| crystal | symmetry | method | remark | result | experimental value |
|---|---|---|---|---|---|
| ordered Hf0.25Ti0.75 | P63/mmc, #194 | the RPA on formation and cohesion (on r2SCAN's orbitals) | from hcp Ti | formation energy by the RPA 0.01 eV per atom | - |
| MgMoO4 (magnesium molybdate) | P-1, #2 | the RPA on formation and cohesion (on r2SCAN's orbitals) | - | formation energy by the RPA -2.34 eV per atom; cohesive energy by the RPA 5.26 eV per atom | MgMoO4 (C2/m): formation enthalpy = -341.2 kcal/mol (298 K, EMF) |